Simulation summary

- monoclinic LuGeF7 (P2_1, monoclinic): r2SCAN meta-GGA volume of the conventional unit cell 229.1 Å³, number of atoms in the cell 18
- cubic Mo3Cr (Pm-3n, cubic): rMS-RPBEl unit-cell volume 117.9 Å³, number of atoms in the cell 8
- hexagonal Rh3InBi2 (P-6m2, hexagonal): rev-vdW-DF2 unit-cell volume 124.7 Å³, number of atoms in the cell 6
- orthorhombic AuTl2As (Cmcm, orthorhombic): r2SCAN+rVV10 unit cell volume 413.1 Å³, number of atoms in the cell 16
- zincblende VN: r2SCAN meta-GGA unit-cell volume 85.84 Å³, number of formula units Z 4
- tetragonal SrNiRuGe2 (I-4m2, tetragonal): r2SCAN-L unit cell volume (10 atoms) 187.4 Å³
- hexagonal MgMn6Sn6 (P6/mmm, hexagonal): DFT (PBEsol) unit-cell volume (13 atoms) 219.0 Å³, volume per atom 16.84 Å³
- hexagonal YPdAs (P6_3mc, hexagonal): SevenNet-0 (machine-learned potential) conventional cell volume 121.3 Å³, number of atoms in the cell 6, volume per atom 20.22 Å³